Calculated properties

Calculations on ordered Mg0.6Hg0.4Te in R3m, No. 160 (at 1 GPa) with PET-MAD-S 1.6 (machine-learned potential) yield a frequency of the lowest Γ-point optical mode (negative values denote imaginary frequencies) of 15.73 cm-1. Calculations on NiPtCuAl in Pmmm, No. 47 with r2SCAN meta-GGA (remark: without LO-TO splitting) yield a highest phonon wavenumber at q = 0 (without LO–TO splitting) of 300 cm-1. Calculations on PaI5Br in Imm2, No. 44 with r2SCAN+rVV10 yield a Pa–I nearest-neighbor distance of 2.88 Å, a first-neighbor distance r(I–I) of 2.96 Å and a Pa–Br nearest-neighbor distance of 3.03 Å. With r2SCAN meta-GGA, we obtain for the 121Sb nuclear gamma resonance (NGR) spectrum of Y4SiCSb in Cmcm, No. 63 an antimony isomer shift referenced to InSb of 1.80 mm/s, a Sb quadrupole interaction eQV_zz of 4.39 mm/s, an antimony electric field gradient (Vzz) of -10.0 ×10²¹ V/m² and a Sb quadrupolar asymmetry parameter ηQ of 0.13. Calculations on AsPoBr in P3m1, No. 156 with r2SCAN+rVV10 yield an arsenic electric field gradient (Vzz) of 1.90 ×10²¹ V/m², an As quadrupolar asymmetry parameter ηQ of 0.00, a magnitude of the As quadrupole coupling constant of 14.3 MHz, a highest-frequency As NQR line of 7.15 MHz, a polonium electric field gradient (Vzz) of -10.1 ×10²¹ V/m² and a Po quadrupolar asymmetry parameter ηQ of 0.00. With r2SCAN meta-GGA, we obtain for O1-LiTiS2 an elastic shear modulus of 47.5 GPa, a modulus of elasticity of 113 GPa, a Poisson's ratio σ of 0.19, a ρ of 3.06 g/cc, a K of 60.5 GPa and a universal anisotropy index A^U of 0.26. With GGA-PBEsol, we obtain for Ca2CoPtN2 in Pmmm, No. 47 an electronic DOS in a window of about ±0.4 eV centered on the Fermi energy of 0.512 states/eV per atom and a highest Γ-point phonon frequency of the simulation cell of 986.8 cm-1. Calculations on Ca2RhO4 in Pbam with HSE06 hybrid DFT yield a max. abs. magnetic moment per Rh atom (within atomic spheres) of 0.60 Bohr magnetons. With r2SCAN+rVV10, we obtain for ZrTe3(10-1) on a body-centered cubic W(110) substrate, coincidence cell 2 a W_sep of 2.38 J m-2, a shortest interatomic distance across the interface of 2.69 Å and a CPD of -0.365 eV. Calculations on Rb6Zn2O5 in C2/m, No. 12 with r2SCAN meta-GGA yield a r2SCAN band gap without spin-orbit coupling of 1.84 eV. With GW (G₀W₀@r2SCAN), we obtain for NaH in Fm-3m a computed band gap of 6.76 eV. Calculations on Pm-3m Ni3Si(110) on Pnma Cd2GeAs4(001) with r2SCAN+rVV10 yield a shortest interatomic distance across the interface of 2.33 Å and an interfacial dipole of -0.47 eV. With r2SCAN+rVV10, we obtain for Fr2PtH4 in I4/mmm, No. 139 a volume per atom of 24.5 A^3/atom. Calculations on YNbPt6 in P4/mmm, No. 123 with r2SCAN meta-GGA yield an abs. cross section per particle volume (small sphere in water, 400–700 nm) of 6.8 μm²/μm³ and an abs. cross section per particle volume (small sphere in water, 700–1350 nm) of 2.3 μm²/μm³. Calculations on ErVO3 in Pnma with r2SCAN+U (remark: 4f levels left out) yield an E_hull of 0.0 meV atom⁻¹ and a ρ of 8.05 g/cc. With r2SCAN meta-GGA, we obtain for Nb6WAl in Amm2 a volume per atom of 17.4 A^3/atom.